First-principles data

| compound | symmetry | method | theoretical band gap [eV] |
|---|---|---|---|
| Bi4SSeTe4 | Cm, #8 | DD-RSH-CAM | 1.0 |
| BaAgScTe3 | Cmcm, #63 | r2SCANh | 1.2 |